r2SCAN meta-GGA predicts that Pd4MgH4 in I4/m, no. 87 has a volume of the conventional unit cell of 174.8 Å³ and a number of atoms in the cell of 18.
DFT (PBEsol) gives Pt3TeSSe4 in Cm a unit cell volume of 366.1 Å³ and a number of atoms in the cell of 18.
PET-MAD-S 1.6 (machine-learned potential) predicts that LiSbTa2N4 in I-4m2, no. 119 has a unit-cell volume (16 atoms) of 174.5 Å³.
HSE06+D3 gives As2S3 in P-1, no. 2 a unit cell volume (Z = 4) of 514.4 Å³.
HSE06 hybrid DFT predicts that WTa3C4 in C2/m, no. 12 has a cell volume V of 172.8 Å³ and a number of formula units Z of 2.
HSE06 hybrid DFT gives Ir3Si2 in C2/m, no. 12 a unit cell volume of 139.5 Å³ and a number of formula units Z of 2.
DFT (PBE) gives Al3Ni2Ho in P6/mmm, no. 191 a volume of the conventional unit cell (18 atoms) of 284.2 Å³.
DFT-LDA predicts that Ti2Se3 in R-3c has a unit cell volume (hexagonal axes) of 579.1 Å³ and a number of formula units Z of 6.